DFT results

compound & space group & theory & unsigned quadrupole coupling constant (QCC) of Mo [MHz] & position of the highest-frequency peak in the molybdenum NQR spectrum [MHz] \\
\hline
Ta$_2$Nb$_5$Mo & I4/mmm & r2SCAN meta-GGA & 0.624 & 0.187 \\